triclinic ScPSe4 (P-1) by r2SCAN+rVV10 => calculated Eg (monolayer) 1.53 eV, calculated monolayer direct band gap 1.55 eV